First-principles data

Q: What does PBEsol against the same mixture give for eta-Nb3Ni2Si (compare: mixture)?
A: The PBEsol energy relative to the mixture of competing phases is 47 meV atom⁻¹.

Q: What does PBEsol against the same mixture give for MgBe2H6 (space group Ibam) (compare: mixture)?
A: The PBEsol energy relative to the mixture of competing phases is 26 meV atom⁻¹.

Q: What does PBEsol against the same mixture relaxed again give for trigonal Dy1 Li3 S3 (space group P-31m) (compare: mixture)?
A: The PBEsol energy relative to the mixture of competing phases is 44 meV atom⁻¹.